At the DFT (PBEsol) level, NaBiS₂ (P4/mmm) shows a volume of the conventional unit cell of 89.52 Å³ and a number of formula units Z of 1. At the rev-vdW-DF2 level, D-type Er₂S₃ shows a unit cell volume of 684.6 Å³, a number of atoms in the cell of 30 and a volume per atom of 22.82 Å³.